Crystal	Symmetry	Theory	Remark	Net magnetic moment [μB per formula unit]
MnNi<sub>2</sub>Cu intermetallic	P4/mmm	r²SCAN	-	4.86
Hg<sub>5</sub>Se<sub>4</sub>S	R3m	r²SCAN+rVV10	-	0.00
Fe<sub>2</sub>Pd<sub>8</sub>Ru intermetallic	C2/m	PBEsol	another spin order may be lower	9.01
MoSCl	F-43m	HSE06+D3	-	0.00
barium iron nitride (Ba<sub>3</sub>FeN<sub>3</sub>)	P6<sub>3</sub>/m	r²SCAN	-	0.00
BiAgPo<sub>2</sub>	R-3m	r²SCAN+rVV10	-	0.00
K<sub>2</sub>PtIn intermetallic	I-42m	r²SCAN	-	0.00
Ni12Ga3Sn	P4/mmm	r²SCAN	-	3.17